First-principles data

compound	space group	system	functional	remark	result	expt.
Sr$_{2}$Ir$_{3}$Cu	R-3m	-	GGA-PBEsol	-	elastic modulus C$_{33}$ 197.8 GPa; elastic modulus C$_{44}$ 47.24 GPa; polarization-averaged intraband plasma energy 3.480 eV; ω$_{p}$ (basal plane) 4.082 eV; ħω_p,c 1.732 eV; ρ$_{0λ}$ averaged over transport directions 13.10 10⁻¹⁶ Ω m²	-
O$_{0.6}$Al$_{0.4}$ glass	-	hafnium at the aluminum position, averaged over sites	HSE06	this method failed its lab check; a learned potential made the glass	effective on-site correlation energy U at charge 0 -0.16 eV	-
ZnZrNb2O8	P2	-	r²SCAN	-	CBM effective mass 2.70 m0	-
Ag$_{6}$SiF$_{12}$	R-3	-	r²SCAN	-	15 component of the elastic stiffness tensor in Voigt notation -0.9 GPa	-
U$_{2}$O$_{2}$Cl$_{5}$	Cmmm	-	r²SCAN	-	heat of formation -2.6 eV/atom	U2O2Cl5 (phase not stated): formation enthalpy -2197.4 kJ/mol, or -2.5305 eV/atom (single crystal, 298.15 K, solution calorimetry)
strontium pentafluoroaluminate (SrAlF$_{5}$)	P2$_{1}$/c	samarium at the strontium position, 4e position (0.18, 0.22, 0.36), grown under conditions most conducive to this defect	r2SCAN with HSE06 band edges	-	midgap formation energy -1.31 eV	-
Sr3Al2Si2	Immm	neutral Al vacancy, Al-rich	r²SCAN	-	energy of formation 1.7 eV	-
HfCoB$_{4}$	Pbam	-	r²SCAN	-	density of states at the Fermi energy 0.30 per eV per atom	-
manganese disulfate (Mn(SO$_{4}$)$_{2}$)	C2/m	-	r2SCAN+U+rVV10 shifted to the HSE06 gap	-	refractive index n$_{b}$ at 589 nm 1.71; refractive index at 589 nm in a direction 30° from the a axis 2.20; refractive index at 38° from [001] at a wavelength of 589 nm 2.33	-
hexagonal lithium cadmium borate	-	300 K	r²SCAN	-	κ$_{L}$ 7.1 W/mK; isotopically pure κ$_{ph}$ 7.3 W/mK; phonon thermal conductivity κ$_{ph}$ in grains of size 100 nm 4.7 W/mK; phononic thermal diffusivity 2.8 mm²/s; constant-volume heat capacity 2.56 MJ/(m³ K); anharmonic linewidth/frequency (heat-capacity-weighted, %) 2.5	-
Co$_{3}$TeO$_{8}$	C2/c	-	r2SCAN+U+rVV10	-	shortest Co–O bond length 1.84 angstrom; shortest Te–O bond length 1.93 angstrom	-
amorphous Al75Mg25 oxide	-	-	r2SCAN+rVV10	a learned potential made the glass	gravimetric density 3.019 g cm⁻³; Young's modulus 137.721 GPa; average cation CN 4.512; mean nearest-neighbour bond distance 1.854 angstrom; formation energy -3.163 eV/atom	-
BaNiS$_{2}$	P4/nmm	-	r²SCAN	has imaginary modes	wavenumber of the most imaginary phonon mode -38 cm-1	-
MgHgO2	R-3m	-	r²SCAN	-	electric field gradient V$_{zz}$ at Mg 0.96 ×10²¹ V/m²; asymmetry parameter η of the Mg EFG tensor 0.00; Mg quadrupolar coupling constant C$_{Q}$ (absolute value) 4.62 MHz; frequency of the uppermost Mg NQR line 1.39 MHz; electric field gradient V$_{zz}$ at O 13.6 ×10²¹ V/m²; asymmetry parameter η of the O EFG tensor 0.00	-
Nd$_{2}$MgNi$_{2}$	P4/mbm	-	r²SCAN	-	heat of formation -0.3 eV/atom	-
Bi2Ga2Al2O9	Pbam	-	r²SCAN	-	first-order pressure coefficient of the electronic gap -22.0 meV/GPa; theoretical V(dE_g/dV) 2.40 eV; theoretical direct-gap volume deformation potential a$_{V}$ 3.26 eV; bulk modulus 109 GPa	-
C$_{8}$H$_{8}$N$_{4}$S	P-1	-	r2SCAN+rVV10	-	C 2p PDOS per atom integrated over occupied states 2.6; barycentre of the filled part of the C 2p band referenced to the valence band edge E$_{v}$ -5.25 eV; H 1s PDOS per atom integrated over occupied states 0.6; barycentre of the filled part of the H 1s band referenced to the valence band edge E$_{v}$ -6.71 eV; N 2p PDOS per atom integrated over occupied states 3.3; barycentre of the filled part of the N 2p band referenced to the valence band edge E$_{v}$ -5.87 eV	-
TiCu2P	I41/amd	-	r²SCAN	-	mean atoms-in-molecules (AIM) charge on Ti 1.40 e; mean atoms-in-molecules (AIM) charge on Cu 0.02 e; mean atoms-in-molecules (AIM) charge on P -1.45 e	-
BaLaAuTeSe2	Cmcm	self-trapped hole	r2SCAN+rVV10	no self-trapped carrier was found	E$_{trap}$ 0.00 eV	-
LaNi$_{3}$Ge$_{2}$	P6$_{3}$/mmc	-	r²SCAN	-	mean atoms-in-molecules (AIM) charge on La 1.48 e; mean atoms-in-molecules (AIM) charge on Ni -0.24 e; mean atoms-in-molecules (AIM) charge on Ge -0.38 e	-
Cu$_{2}$HgGeTe$_{3}$S	Cm	-	r2SCAN+rVV10	only rough, in a semimetal	ratio of the second-largest to the largest principal plasma energy 0.85	-
Ag$_{2}$TeSe$_{2}$S	Cc	p-type carriers	r2SCAN with spin–orbit coupling	The undoped crystal's own electrons and holes change the coefficient by 10 μV/K or more up to 10¹⁸ per cm³ at 600 K and up to 10¹⁹ at 900 K, and the second set's often at heavier doping and lower temperature too. Those values hang on the gap, and on giving electrons and holes the same relaxation time. r2SCAN usually makes a gap too narrow. HSE06 gives these bands a gap of 1.24 eV	peak thermoelectric power factor per relaxation time at 300 K 12 ×10¹⁰ W/(m K² s); peak thermoelectric power factor per relaxation time at 600 K 29 ×10¹⁰ W/(m K² s); peak thermoelectric power factor per relaxation time at 900 K 40 ×10¹⁰ W/(m K² s)	-
LiBaYS$_{3}$	Cmcm	-	r²SCAN	-	density-of-states mass of conduction electrons 0.54 m0; effective density of states for electrons at T = 300 K 9.9e+18 cm⁻³; E$_{CB2}$ − E$_{CB1}$ 0.64 eV; hole effective mass m$_{h}$* 1.1 m0; density of states effective mass of holes 1.5 m0; 300 K effective density of valence-band states N$_{V}$ 4.8e+19 cm⁻³	-
BeB$_{2}$C$_{2}$	Pmmn	-	r²SCAN	-	electron effective mass along c 0.15 m0; conduction-band effective mass along a 0.16 m0; electron m* (∥ b) 0.56 m0	-